Calculated properties

| crystal | space group | system | functional | remark | result | observed |
|---|---|---|---|---|---|---|
| CdZn4O5 | I-4m2 | N on O's site, site 4f at 0 0.5 0.06, in the growth that favours it most | r²SCAN with HSE06 band edges | - | formation energy with Fermi level in mid gap 2.93 eV | - |
| hexagonal ScCaCsF6 | P-6 | - | PBEsol | - | bulk modulus 76 GPa | - |
| orthorhombic SnZn2Hf2 | Cmmm | - | r²SCAN | - | absorption of a small sphere in water (400 to 700 nm) 13 μm²/μm³; absorption of a small sphere in water (700 to 1350 nm) 4.1 μm²/μm³ | - |
| rhombohedral CoV3Ta2 | R-3m | - | r²SCAN | - | states at the Fermi level per eV per atom of its element (Ta 5d) 0.62; states at the Fermi level per eV per atom of its element (V 3d) 0.78; states at the Fermi level per eV per atom of its element (Co 3d) 0.62 | - |
| wurtzite InP | - | - | r²SCAN and r²SCAN+rVV10 | - | highest polar longitudinal frequency 343 cm-1 | InP (F-43m): zone-centre LO phonon 43 meV (low temperature, photoluminescence phonon replicas) |
| (110)-oriented monoclinic Ag2Ca3Ba2 surface | C2/m | 4.2 Å thick film | PBEsol | - | surface energy 0.55 J/m² | - |
| rhombohedral Hg5Mg2S7 | R3m | - | MACE-MPA-0 (machine-learned potential) | - | lowest optical phonon at the zone centre (negative if imaginary) 16.80 cm⁻¹ | - |
| tetragonal AgGdOSe | P4/nmm | - | PBEsol | - | volume 17.9 Å³ per atom | - |
| rhombohedral Sn2AgTeS3 | R-3m | p-type carriers | HSE06 with spin–orbit coupling | - | Seebeck coefficient at 300 K (doping 1e+18 per cm³) 603 μV/K; Seebeck coefficient at 300 K (doping 1e+19 per cm³) 405 μV/K; Seebeck coefficient at 300 K (doping 1e+20 per cm³) 209 μV/K; Seebeck coefficient at 300 K (doping 1e+21 per cm³) 53 μV/K | - |
| rhombohedral Cr4GeSe8 | R-3m | - | r²SCAN | - | log moment slope with log volume 0.33; hydrostatic bulk modulus 41.2 GPa | - |
| monoclinic HgAg2GeSeS3 | Cm | p-type carriers | r²SCAN with spin–orbit coupling | The undoped crystal's own electrons and holes change the coefficient by 10 μV/K or more up to 10¹⁹ per cm³ at 600 K and up to 10²⁰ at 900 K, and the second set's often at heavier doping and lower temperature too. Those values, of which some even have their sign reversed, hang on the gap, and on giving electrons and holes the same relaxation time. r2SCAN usually makes a gap too narrow. HSE06 gives these bands a gap of 1.04 eV | Seebeck coefficient at 300 K (doping 1e+18 per cm³) 624 μV/K; Seebeck coefficient at 300 K (doping 1e+19 per cm³) 427 μV/K; Seebeck coefficient at 300 K (doping 1e+20 per cm³) 239 μV/K; Seebeck coefficient at 300 K (doping 1e+21 per cm³) 81 μV/K | - |
| monoclinic Mn2Y2Si2C | C2/m | - | r²SCAN | - | bulk modulus 100 GPa | - |
| Cs2KLa3Se6 | C2/m | - | r²SCAN | - | volume 35.4 Å³ per atom | - |
| (211)-oriented orthorhombic NiScB4 surface | Pbam | - | r²SCAN | on (211), next to B and Sc | energy of H2S's fragments side by side in r2SCAN -2.39 eV | - |
| rhombohedral TiMg2Y3S8 | R-3m | at T = 300 K | r²SCAN | - | frequency below which heat is carried (50%) 45 cm-1; frequency below which heat is carried (90%) 110 cm-1 | - |
| iron monosilicide (110)/cubic cadmium selenide (110) heterojunction | - | - | r²SCAN+rVV10 with HSE06 band edges | - | valence offset (film less substrate) 1.18 eV; conduction offset (film less substrate) 1.25 eV | - |
| monoclinic TcMgLa2O6 | C2/m | - | r²SCAN | - | energy above hull 9 meV/atom; cohesive energy 6.34 eV/atom; density 6.60 g/cm³ | - |
| cubic Zn4MoHf | F-43m | - | r²SCAN | - | permittivity at 633 nm (ε1) 7.8; permittivity at 633 nm (ε2) 21 | - |
| trigonal PbGaIO6 | P312 | - | G0W0+BSE | - | binding energy of the lowest direct exciton 0.528 eV; energy of the lowest bright exciton 4.342 eV; refractive index at 589 nm with excitons 2.009 | - |
| (100)-oriented tetragonal AlCuLaSi2 surface | I-4m2 | 8.1 Å thick film | r²SCAN+SOC | - | work function 3.75 eV | - |
| orthorhombic Na2KH3 | Immm | - | MACE-MPA-0 (machine-learned potential) | - | volume 17.0 Å³ per atom | - |
| Ca2AlF7 | Pnma | holes | HSE06 with spin–orbit coupling | The holes are so heavy that they may hop rather than move in bands, which the calculation assumes | Seebeck coefficient at 900 K (doping 1e+18 per cm³) 877 μV/K; Seebeck coefficient at 900 K (doping 1e+19 per cm³) 678 μV/K; Seebeck coefficient at 900 K (doping 1e+20 per cm³) 480 μV/K; Seebeck coefficient at 900 K (doping 1e+21 per cm³) 282 μV/K | - |
| dicobalt silicide (101)/magnesium molybdate (110) junction | - | - | r²SCAN+rVV10 | - | shortest distance across 1.79 Å; interface dipole 0.706 eV | - |
| Mg3IrGa | Pmmn | - | r²SCAN | - | width of hyperbolic range 0.00 eV; mean interband ε2 from 800 to 2500 nm 19 | - |